First-principles data

According to r2SCAN meta-GGA, BaVS3 (Cc) has a cell volume (Z = 4) of 474.6 Å³.